Computed values

At the r²SCAN level, CoPd3Pt4 in No. 139 shows a hull distance of 10 meV per atom, a cohesive energy of the solid of 5.05 eV atom⁻¹, a DOS at EF of 0.89 per eV per atom, a γ_bare of 16.88 mJ/(mol K²), a crystallographic density Dx of 16.29 g/cc and a formation energy with SOC of -0.075 eV atom⁻¹. According to r²SCAN, ScZr2Al in No. 119 has a hull distance of 51 meV per atom, a cohesive energy of the solid of 5.00 eV atom⁻¹, a DOS at EF of 0.57 per eV per atom, a γ_bare of 5.36 mJ/(mol K²) and a crystallographic density Dx of 5.00 g/cc.